DFT results

[r2SCAN+rVV10] GaC5NH5I3 (P-1): minimum hydrogen–carbon bond distance d_min = 1.08 angstrom, minimum nitrogen–carbon bond distance d_min = 1.34 angstrom, minimum nitrogen–gallium bond distance d_min = 2.00 angstrom, minimum gallium–iodine bond distance d_min = 2.52 angstrom
[r2SCAN+U+rVV10] RbLi2MnCl6 (P1): minimum manganese–chlorine bond distance d_min = 2.29 angstrom, minimum lithium–chlorine bond distance d_min = 2.36 angstrom, minimum rubidium–chlorine bond distance d_min = 3.12 angstrom
[r²SCAN] Y2CuAl3 (P6_3/mmc): minimum copper–aluminum bond distance d_min = 2.69 angstrom, smallest yttrium–yttrium separation d_min = 3.15 angstrom
[r2SCAN+U] Ba2NbWO6 (Fm-3m): minimum niobium–oxygen bond distance d_min = 2.00 angstrom, minimum tungsten–oxygen bond distance d_min = 2.11 angstrom, minimum barium–oxygen bond distance d_min = 2.91 angstrom
[r²SCAN] YSc2RhGa3Ge2 (Amm2): minimum rhodium–gallium bond distance d_min = 2.55 angstrom, minimum gallium–germanium bond distance d_min = 2.58 angstrom, minimum scandium–rhodium bond distance d_min = 2.74 angstrom, minimum yttrium–rhodium bond distance d_min = 2.87 angstrom
[r2SCAN+rVV10] C10H11CdNO8 (P-1): minimum hydrogen–oxygen bond distance d_min = 0.98 angstrom, minimum nitrogen–hydrogen bond distance d_min = 1.02 angstrom, minimum hydrogen–carbon bond distance d_min = 1.08 angstrom, minimum carbon–oxygen bond distance d_min = 1.23 angstrom, smallest carbon–carbon separation d_min = 1.39 angstrom, minimum cadmium–oxygen bond distance d_min = 2.23 angstrom
[r2SCAN+rVV10] Ba3Zn2Sb2As2 (C2/m): minimum zinc–arsenic bond distance d_min = 2.55 angstrom, minimum zinc–antimony bond distance d_min = 2.78 angstrom, minimum barium–arsenic bond distance d_min = 3.24 angstrom
[r2SCAN+rVV10] BaLaAgSeS2 (Cmcm): minimum silver–sulfur bond distance d_min = 2.52 angstrom, minimum silver–selenium bond distance d_min = 2.66 angstrom, minimum lanthanum–sulfur bond distance d_min = 2.92 angstrom, minimum barium–selenium bond distance d_min = 3.20 angstrom
[r2SCAN+rVV10] IBr3Cl (P1): smallest bromine–bromine separation d_min = 2.39 angstrom, minimum iodine–chlorine bond distance d_min = 2.51 angstrom, minimum iodine–bromine bond distance d_min = 2.65 angstrom
[r²SCAN] MgZr2Ge2 (P4/mbm): smallest germanium–germanium separation d_min = 2.76 angstrom, minimum magnesium–germanium bond distance d_min = 2.76 angstrom, minimum zirconium–germanium bond distance d_min = 2.76 angstrom
[r²SCAN] LaNd5N6 (C2/m): minimum neodymium–nitrogen bond distance d_min = 2.56 angstrom, minimum lanthanum–nitrogen bond distance d_min = 2.61 angstrom
[r²SCAN] Ni4AgAl5 (P4/mmm): minimum nickel–aluminum bond distance d_min = 2.46 angstrom, minimum silver–aluminum bond distance d_min = 2.82 angstrom
[r²SCAN] MgIr3 (Cmmm): smallest iridium–iridium separation d_min = 2.73 angstrom, minimum magnesium–iridium bond distance d_min = 2.73 angstrom
[r²SCAN] Lu2SiO5 (P2_1/c): minimum silicon–oxygen bond distance d_min = 1.61 angstrom, minimum lutetium–oxygen bond distance d_min = 2.17 angstrom
[r²SCAN] CoPtB (Fdd2): minimum cobalt–boron bond distance d_min = 2.03 angstrom, minimum platinum–boron bond distance d_min = 2.17 angstrom
[r²SCAN] Zn3Al5 (P4/mmm): smallest zinc–zinc separation d_min = 2.71 angstrom, minimum zinc–aluminum bond distance d_min = 2.77 angstrom, smallest aluminum–aluminum separation d_min = 2.81 angstrom
[r²SCAN] La4NS3 (Cmmm): minimum lanthanum–nitrogen bond distance d_min = 2.68 angstrom, minimum lanthanum–sulfur bond distance d_min = 2.88 angstrom
[r²SCAN] HfRu4Sn3 (I4/mmm): minimum ruthenium–tin bond distance d_min = 2.75 angstrom, minimum hafnium–ruthenium bond distance d_min = 2.78 angstrom
[r²SCAN] Y3Pt3Ga8 (C2/m): minimum platinum–gallium bond distance d_min = 2.51 angstrom, smallest gallium–gallium separation d_min = 2.60 angstrom, minimum yttrium–gallium bond distance d_min = 3.00 angstrom, minimum yttrium–platinum bond distance d_min = 3.12 angstrom
[r²SCAN] Ca3Cu3Al8 (C2/m): minimum copper–aluminum bond distance d_min = 2.50 angstrom, minimum calcium–aluminum bond distance d_min = 2.99 angstrom
[r2SCAN+rVV10] Tl2PmTbSe4 (P2/m): minimum terbium–selenium bond distance d_min = 2.88 angstrom, minimum promethium–selenium bond distance d_min = 2.93 angstrom, minimum thallium–selenium bond distance d_min = 3.27 angstrom
[r2SCAN+rVV10] HgAl2Po4 (I-4): minimum aluminum–polonium bond distance d_min = 2.73 angstrom, minimum mercury–polonium bond distance d_min = 2.92 angstrom
[r²SCAN] Mg4Pd2Ag (R-3m): minimum magnesium–palladium bond distance d_min = 2.67 angstrom, minimum magnesium–silver bond distance d_min = 2.80 angstrom
[r²SCAN] Ba2SrAl2Si2 (Immm): minimum aluminum–silicon bond distance d_min = 2.52 angstrom, minimum barium–silicon bond distance d_min = 3.44 angstrom, minimum strontium–aluminum bond distance d_min = 3.51 angstrom
[r2SCAN+rVV10] C12H13IN2O4 (P2_1): minimum carbon–iodine bond distance d_min = 2.10 angstrom
[r²SCAN] LiBaAgS2 (Cmme): minimum silver–sulfur bond distance d_min = 2.36 angstrom, minimum lithium–sulfur bond distance d_min = 2.54 angstrom, minimum barium–sulfur bond distance d_min = 3.21 angstrom
[r²SCAN] Zr2Ti2In (I4/mmm): smallest titanium–titanium separation d_min = 2.88 angstrom, smallest indium–indium separation d_min = 3.05 angstrom, smallest zirconium–zirconium separation d_min = 3.05 angstrom
[r2SCAN+U+rVV10] Cs2MoBr4Cl2 (C2/m): minimum molybdenum–chlorine bond distance d_min = 2.38 angstrom, minimum molybdenum–bromine bond distance d_min = 2.57 angstrom, minimum cesium–bromine bond distance d_min = 3.65 angstrom
[r²SCAN] ScMg2Au6 (C2/c): minimum magnesium–gold bond distance d_min = 2.80 angstrom, minimum scandium–gold bond distance d_min = 2.85 angstrom
[r2SCAN+rVV10] Cs3SmHo2S6 (C2/m): minimum holmium–sulfur bond distance d_min = 2.75 angstrom, minimum samarium–sulfur bond distance d_min = 2.81 angstrom, minimum cesium–sulfur bond distance d_min = 3.43 angstrom
[r2SCAN+rVV10] Ba10N5Cl4F (R-3m): minimum barium–nitrogen bond distance d_min = 2.77 angstrom, minimum barium–fluorine bond distance d_min = 2.91 angstrom, minimum barium–chlorine bond distance d_min = 3.30 angstrom
[r²SCAN] LaPt2Ga2 (P4/nmm): minimum platinum–gallium bond distance d_min = 2.49 angstrom, minimum lanthanum–platinum bond distance d_min = 3.31 angstrom